When tetragonal Ge$_{3}$Zr$_{5}$ [I4/mcm] is calculated with r2SCAN, the shortest Ge–Ge distance is 2.72 Å and the nearest-neighbour Zr–Ge distance is 2.76 Å. We ran r2SCAN on tetragonal Ga$_{5}$Ir$_{4}$Pt [P4/mmm] and found that its occupation n_5d per Ir atom is 8.1, its barycentre of the filled part of the Ir 5d band referenced to the Fermi energy is -3.30 eV, its occupation n_5d per Pt atom is 9.0, its barycentre of the filled part of the Pt 5d band referenced to the Fermi energy is -4.04 eV, its occupation n_4s per Ga atom is 1.0 and its barycentre of the filled part of the Ga 4s band referenced to the Fermi energy is -8.42 eV.